Simulation summary

| Formula | Symmetry | Case | Functional | Remark | Result | measured |
|---|---|---|---|---|---|---|
| rhombohedral Cs8HBr4Cl3 | R-3m | - | r²SCAN + SOC | - | energy separation of the spin-split valence bands 0.00 meV; valence-band spin-splitting constant 0.00 eV Å; spin splitting of the conduction band 0.00 meV; spin-splitting coefficient αCB 0.00 eV Å | - |
| monoclinic YMo2SbO9 | C2/c | - | r²SCAN | - | ΔEf -2.39 eV/atom | - |
| rhombohedral Ti2FeRhSb2 | R3m | - | r²SCAN + SOC | - | orbital moment per Rh atom (M ∥ c) 0.004 Bohr magnetons; orbital moment of Rh for a-axis magnetisation 0.002 Bohr magnetons | - |
| beta-hafnium molybdate | C2/c | +3% uniaxial deformation along [100], cell otherwise fixed | HSE | - | frequency of the lowest Γ-point optical mode (negative values denote imaginary frequencies) 67.08 cm^-1 | - |
| orthorhombic HfZn2Ge2 | Cmcm | - | r²SCAN | - | C44 23.0 GPa; C55 79.3 GPa; C66 31.2 GPa | - |
| tetragonal NbRh2Al3(110) | P4/mmm | 8.3 Å slab | r²SCAN | - | work function φ 4.53 eV | - |
| tetragonal Ru2ZrGa | P4/mmm | - | r²SCAN | - | real dielectric function ε1(633 nm) 14; imaginary permittivity ε″ at 633 nm 13 | - |
| tetragonal YZrCu4Si4 | P4/mmm | - | r²SCAN | - | reflectivity for light of wavelength 450 nm 50 %; reflectivity for light of wavelength 550 nm 54 %; reflectivity for light of wavelength 633 nm 55 %; reflectivity for light of wavelength 650 nm 55 % | - |
| trigonal RbCaRu2O8 | P-3m1 | - | r²SCAN | - | mean atoms-in-molecules (AIM) charge on Rb 0.90 e; mean atoms-in-molecules (AIM) charge on Ca 1.66 e; mean atoms-in-molecules (AIM) charge on Ru 2.22 e; mean atoms-in-molecules (AIM) charge on O -0.88 e | - |
| monoclinic Ba3AsP | P21/c | - | r²SCAN+rVV10 | - | electron mass 6° off the a-axis 1.0 m_0; electron m* at 6° relative to the a–b plane normal 1.4 m_0; effective electron mass in the b direction 1.9 m_0 | - |
| NiSbS | P213 | - | r²SCAN | - | crystallographic density Dx 6.76 g/cm³; energy above the convex hull of competing phases -12 meV/atom; energy of cohesion 3.73 eV/atom; Fermi-level density of states 0.40 per eV per atom | density = 6.65 g/cm³ (ullmannite, specific gravity of mineral) |
| tetragonal MnFePdNi5 | P4/mmm | - | PET-OMat-S (machine-learned potential) | - | GH 84.71 GPa; VRH Young's modulus 210.0 GPa; single-crystal elastic constant C11 201.3 GPa; single-crystal elastic constant C12 99.19 GPa; single-crystal elastic constant C13 102.8 GPa; single-crystal elastic constant C33 196.4 GPa | - |
| tetragonal TiCoPdCu | P4mm | - | r²SCAN | - | average volume per atom 13.2 Å³/atom | - |
| orthorhombic La3YSb4 | Cmmm | neutral oxygen interstitial, supercell size: 32 atoms | HSE | - | mean density of states in a window of roughly ±0.4 eV centred on EF 0.085 states/eV per atom | - |
| amorphous ScTaO4 on GaN | - | - | r²SCAN | a learned potential made the glass | dielectric layer mass density 5.611 g/cm³; relative permittivity of the insulating film at optical frequencies 3.879 | - |
| orthorhombic SbO(AsO4) | P212121 | arsenic-site silicon | r²SCAN with HSE06 band edges | further charges may be stable | unpaired electron number in the q = 0 state 1; unpaired electron number in the q = -1 state 0.00 | - |
| Mn5O8 | C2/m | - | r²SCAN+U shifted to the HSE06 gap | - | RI (long-wavelength limit) 2.47; high-frequency relative permittivity 6.08; real part of the complex refractive index at 589 nm 2.69; Δn (long-wavelength limit) 0.173; Δn at 589 nm 0.298; threshold energy for direct absorption of 1 per micrometer 2.48 eV | - |
| trigonal MnBi2O6 | P-31m | same cell size and shape as MgBi2O6 | WC | - | total magnetic moment per atom 0.31 Bohr magnetons per atom | - |
| orthorhombic CaIn5Bi2 | Pbam | - | r²SCAN+rVV10 | - | σ_abs/V for a small spherical nanoparticle in water at λ = 400–700 nm 9.0 μm²/μm³; σ_abs/V for a small spherical nanoparticle in water at λ = 700–1350 nm 2.3 μm²/μm³ | - |
| triclinic Cd(CH4N2S)2(SCN)2·2H2O | P-1 | nitrogen-site vacancy | DD-RSH-CAM | - | E(2-/3-) - E_VBM 4.80 eV; E_CBM - E(2-/3-) 1.66 eV | - |
| tetragonal Ti2CrIr2NiGa2 | P-4m2 | - | LDA (VWN) | - | total magnetic moment per atom 0.12 Bohr magnetons per atom | - |
| orthorhombic lithium orthogermanate | Cmcm | interstitial germanium | r²SCAN with HSE06 band edges | - | E(2+/0) - E_VBM 3.71 eV; E_CBM - E(2+/0) 2.48 eV | - |
| orthorhombic TaFe2B | Cmcm | - | r²SCAN | - | DOS at the Fermi level 0.55 per eV per atom | - |
| rhombohedral Tl3MnO6 | R-3 | - | r²SCAN | - | mean atoms-in-molecules (AIM) charge on Tl 1.54 e; mean atoms-in-molecules (AIM) charge on Mn 1.90 e; mean atoms-in-molecules (AIM) charge on O -1.09 e | - |
| orthorhombic La2PdPtZn4(102) | Amm2 | top layer La, then La, Zn and Pt | r²SCAN | - | work function φ 2.26 eV | - |
| Fm-3m Pt(111) on P42/nmc HfO2(001), fit 3 | - | - | r²SCAN+rVV10 | - | shortest interfacial contact distance 2.04 Å; interface dipole potential 0.537 eV | - |
| trigonal Sr3Li2Mg2P4 | P-3m1 | - | HSE | - | frequency of the lowest Γ-point optical mode (negative values denote imaginary frequencies) 71.58 cm^-1 | - |
| rhombohedral Ba4N2HCl | R-3m | - | GW (G₀W₀@r²SCAN) | - | theoretical lowest direct bandgap 1.950 eV | - |
| Zr4MnRuO | F-43m | - | r²SCAN | - | modulus of rigidity 73 GPa; E-modulus 186 GPa | - |
| monoclinic TbSBr | P21/c | - | r²SCAN+rVV10 | - | crystallographic density Dx 5.82 g/cm³; energy above the convex hull of competing phases -5 meV/atom | density = 5.79 g/cm³ (monoclinic, X-ray density) |
| tetragonal Fr2ZnF5 | P4/mmm | - | r²SCAN | - | frequency of the lowest Γ-point optical mode (negative values denote imaginary frequencies) 44.33 cm^-1 | - |
| amorphous Si16Te84 | - | - | r²SCAN+rVV10 | a learned potential made the glass; this method failed its lab check; its conductivities tend to be low | kAF (T = 600 K) 0.124 W m-1 K-1 | - |